CHGNet 0.3.0 (machine-learned potential) predicts that PtNiSi$_2$ [Pmc2$_1$, orthorhombic] has a unit cell volume (Z = 4) of 222.1 Å³.
LC-ωPBE gives AgCuAl2Se4 [I-4] a unit cell volume of 360.3 Å³ and a number of formula units Z of 2.
SevenNet-l3i5 (machine-learned potential) gives SnSi11 [P3m1] a unit cell volume of 258.3 Å³ and a number of atoms in the cell of 12.
SevenNet-l3i5 (machine-learned potential) predicts that La$_2$TiN$_2$Te$_2$ [I4/mmm, tetragonal] has a unit cell volume of 321.8 Å³, a number of formula units Z of 2 and a volume per atom of 22.98 Å³.
r2SCAN predicts that Mn$_3$Al$_8$O$_{18}$ [R-3, rhombohedral] has a unit cell volume (hexagonal axes) of 752.6 Å³, a number of formula units Z of 3 and a volume per atom of 8.650 Å³.
PBE+D3(BJ) gives CdSnO$_2$ [P4mm, tetragonal] a unit cell volume of 68.07 Å³, a number of atoms in the cell of 4 and a volume per atom of 17.02 Å³.
MS2 gives TiNbCN [P4/mmm, tetragonal] a unit cell volume of 41.96 Å³ and a number of atoms in the cell of 4.
SevenNet-l3i5+D3(BJ) (machine-learned potential) gives RbAgO$_2$ [Pmmm, orthorhombic] a unit cell volume of 71.15 Å³ and a number of atoms in the cell of 4.
LDA gives Y$_2$InCu [P4/mmm, tetragonal] a unit cell volume (Z = 1) of 89.64 Å³.
r2SCAN gives CsVOBr$_2$Cl$_2$ [C2, monoclinic] a unit cell volume of 425.0 Å³ and a number of formula units Z of 2.
r2SCAN predicts that CdTaCu$_4$ [F-43m, cubic] has a unit cell volume of 328.8 Å³ and a number of formula units Z of 4.
r2SCAN gives ScRuSn2 [P-3m1] a unit cell volume of 82.32 Å³, a number of atoms in the cell of 4 and a volume per atom of 20.58 Å³.